We ran DFT (LDA) on Al4N3Sb (Pm, No. 6) and found that its volume of the conventional unit cell (Z = 1) is 117.0 Å³ and its volume per atom is 14.63 Å³. We ran HSEsol on NaCuAl2Te4 (I-42m, No. 121) and found that its volume of the conventional unit cell (Z = 2) is 475.8 Å³. When Hg2Zn2S3Se (P3m1, No. 156) is calculated with PET-OMat-S (machine-learned potential), the volume of the conventional unit cell is 194.9 Å³, the number of formula units Z is 1 and the volume per atom is 24.36 Å³. When c-boron phosphide is calculated with DFT-r2SCAN, the volume of the conventional unit cell is 93.08 Å³ and the number of formula units Z is 4. When Zn2CoO4 (Imma) is calculated with DFT-PBE, the volume of the conventional unit cell is 291.5 Å³ and the number of formula units Z is 4. When LaRhC2 (Amm2, No. 38) is calculated with DFT-PBEsol (remark: doubtful: it relaxed to a cell whose proportions differ from the given one's by over 8%), the volume of the conventional unit cell (8 atoms) is 116.7 Å³. When Zr4AsSe5 (C2/m) is calculated with DFT-r2SCAN, the volume of the conventional unit cell (20 atoms) is 476.1 Å³ and the volume per atom is 23.81 Å³. We ran PET-OMAD-S (machine-learned potential) on NbSiC2 (R3m, No. 160) and found that its volume of the conventional unit cell (hexagonal axes, Z = 3) is 146.0 Å³. When In2Sn (P63/mmc, No. 194) is calculated with DFT-r2SCAN, the volume of the conventional unit cell (Z = 2) is 161.5 Å³. We ran PET-OMat-S+D3(BJ) (machine-learned potential) on WS3 (P4/nmm) and found that its volume of the conventional unit cell is 221.4 Å³ and its number of atoms in the cell is 8. When Zn2InHgAl2 (P4mm, No. 99) is calculated with r²SCAN+D3(BJ), the volume of the conventional unit cell (Z = 1) is 110.3 Å³. We ran r²SCAN+U on Sr3AlV2O9 (P-3m1, No. 164) and found that its volume of the conventional unit cell (Z = 1) is 166.1 Å³. When MoNi3 (P63/mmc, No. 194) is calculated with DFT-r2SCAN, the volume of the conventional unit cell is 92.65 Å³ and the number of formula units Z is 2. When WRh (P4/mmm, No. 123) is calculated with DFT-PBEsol, the volume of the conventional unit cell is 28.91 Å³, the number of formula units Z is 1 and the volume per atom is 14.46 Å³. When Zr4SnS10 (C2/m) is calculated with r²SCAN+D3(BJ), the volume of the conventional unit cell (30 atoms) is 685.2 Å³. When Nb6CN5 (P-6m2, No. 187) is calculated with DFT-HSE06, the volume of the conventional unit cell is 129.1 Å³ and the number of formula units Z is 1. We ran PET-MAD-S 1.6 (machine-learned potential) on YScBN3 (P3m1) and found that its volume of the conventional unit cell is 62.77 Å³, its number of atoms in the cell is 6 and its volume per atom is 10.46 Å³. When WMo2TiSe8 (P3m1, No. 156) is calculated with vdW-DF2, the volume of the conventional unit cell is 285.9 Å³ and the number of formula units Z is 1. When NaCl-type lutetium nitride is calculated with r²SCANh, the volume of the conventional unit cell is 106.6 Å³, the number of formula units Z is 4 and the volume per atom is 13.33 Å³. When GeSi2Se6 (C2/c, No. 15) is calculated with r²SCAN+rVV10, the volume of the conventional unit cell (Z = 4) is 935.3 Å³. We ran r²SCAN+rVV10 on KSbTeSe (P3m1) and found that its volume of the conventional unit cell is 128.3 Å³, its number of formula units Z is 1 and its volume per atom is 32.07 Å³. We ran DFT-r2SCAN on Mn3Ir (I4/mmm, No. 139) and found that its volume of the conventional unit cell (8 atoms) is 111.5 Å³. When BaGaThTaN3 (Cmcm, No. 63) is calculated with DFT-r2SCAN, the volume of the conventional unit cell is 497.0 Å³ and the number of formula units Z is 4. We ran r²SCAN+rVV10 on Mg14SiTe16 (Cmm2, No. 35) and found that its volume of the conventional unit cell is 2075 Å³ and its number of atoms in the cell is 62.